DFT results

Within GGA-PBEsol, monoclinic ScLuN₂ in C2/m is found to have a cell volume V (Z = 6) of 290.0 Å³. Within HSE, orthorhombic ordered FrBr₀.₇₅I₀.₂₅ in Cmmm is found to have a volume of the conventional unit cell (16 atoms) of 882.0 Å³. Within r²SCAN, cubic Hg₂O in Pn-3m is found to have a cell volume V (Z = 2) of 138.5 Å³. TaGa2Ge2 in Pmma was studied in r²SCAN, where its volume of the conventional unit cell equals 1447 Å³ and its number of atoms in the cell equals 80. rhombohedral AlB in R-3m was studied in GGA-PBEsol, where its cell volume (hexagonal axes) equals 127.1 Å³, its number of atoms in the cell equals 12 and its volume per atom equals 10.59 Å³. Within optPBE-vdW, monoclinic NiCl₂ in P2₁/c is found to have a conventional cell volume of 127.7 Å³ and a number of formula units Z of 2. Within PBE+D3(BJ), trigonal GaLiSSe in P-3m1 (remark: doubtful: the cell's symmetry or starting geometry may have kept it from a lower structure) is found to have a volume of the unit cell of 169.5 Å³ and a number of formula units Z of 2. Within HSE, Cd4S3Te in Amm2 is found to have a unit cell volume of 445.1 Å³ and a number of formula units Z of 2. tetragonal Pd₂Pt₅Hg in I4/mmm was studied in r²SCAN, where its conventional cell volume equals 251.2 Å³, its number of atoms in the cell equals 16 and its volume per atom equals 15.70 Å³. Within r²SCAN, orthorhombic WLa₂O₆ in Pmn2₁ is found to have a cell volume V (54 atoms) of 814.9 Å³. monoclinic La₆SbAs₂S₃ in C2/m was studied in r2SCAN+rVV10, where its cell volume V (Z = 2) equals 676.6 Å³. Within PBE+D3(BJ), Hf3Zr2S10 in C2/m is found to have a unit-cell volume of 648.7 Å³ and a number of atoms in the cell of 30. Within r²SCAN, cubic Pd₃SrS₄ in Pm-3n is found to have a conventional cell volume of 306.7 Å³, a number of formula units Z of 2 and a volume per atom of 19.17 Å³. Ra2ZnTeO6 in Fm-3m was studied in r²SCAN, where its unit cell volume equals 567.6 Å³ and its number of atoms in the cell equals 40. trigonal SnZnSeO₆ in P312 was studied in SevenNet-l3i5 (machine-learned potential), where its volume of the unit cell (9 atoms) equals 104.4 Å³ and its volume per atom equals 11.60 Å³. Within r2SCAN+U+rVV10, monoclinic Fe₄Nd₂SrBa₅O₁₅ in Cc is found to have a cell volume (108 atoms) of 1659 Å³. tetragonal ordered Mg₀.₂₅Cd₀.₇₅At₂ in I-42m was studied in HSE06+D3, where its cell volume V equals 1084 Å³ and its number of atoms in the cell equals 24. orthorhombic ordered Zr₀.₂₅Ti₀.₇₅S₂ in Cmmm was studied in GGA-PBE, where its unit-cell volume equals 497.4 Å³ and its number of atoms in the cell equals 24. α-quartz GeO₂ was studied in GGA-PBE, where its unit cell volume equals 129.6 Å³ and its number of formula units Z equals 3. Within MACE-MPA-0 (machine-learned potential), orthorhombic HfSnS₄ in Cmmm is found to have a volume of the conventional unit cell of 275.8 Å³ and a number of formula units Z of 2. tetragonal Ga₄Pt₃IrSr₂ in P-4m2 was studied in r²SCAN, where its cell volume V (Z = 1) equals 194.4 Å³. Within r²SCAN, cubic Ir₂HgS₄ in Fd-3m is found to have a unit cell volume (Z = 8) of 1075 Å³. tetragonal ZnCuS₂ in P-4m2 was studied in GGA-PBE, where its cell volume equals 76.10 Å³ and its number of formula units Z equals 1. Within GGA-PBE, trirutile CoSb₂O₆ is found to have a cell volume V of 211.3 Å³, a number of formula units Z of 2 and a volume per atom of 11.74 Å³. Within HSE, tetragonal Sc₂Ba₃O₅F₂ in I4/mmm is found to have a unit cell volume (24 atoms) of 396.2 Å³. orthorhombic In₃PAsSb in Imm2 was studied in r2SCAN+rVV10, where its volume of the conventional unit cell (12 atoms) equals 351.0 Å³. monoclinic Al₃GaTiZr₃ in Pm was studied in r2SCAN+D3(BJ), where its unit cell volume equals 144.0 Å³, its number of formula units Z equals 1 and its volume per atom equals 18.00 Å³. Within r²SCAN, ThB2O5 in P21/m is found to have a conventional cell volume (16 atoms) of 195.8 Å³ and a volume per atom of 12.24 Å³. orthorhombic Al₄CoRhPt₂ in Cmmm was studied in r²SCAN, where its unit cell volume (Z = 2) equals 214.1 Å³ and its volume per atom equals 13.38 Å³. Within HSE, rhombohedral TiZrZn₂O₆ in R3 is found to have a conventional cell volume (hexagonal axes) of 327.2 Å³ and a number of formula units Z of 3. tetragonal In₂SbBi in P-4m2 was studied in r²SCAN, where its volume of the conventional unit cell equals 147.5 Å³ and its number of formula units Z equals 1. Within r²SCAN, hexagonal AgPr₂Si₃ in P6/mmm is found to have a volume of the unit cell (Z = 2) of 262.3 Å³ and a volume per atom of 21.86 Å³.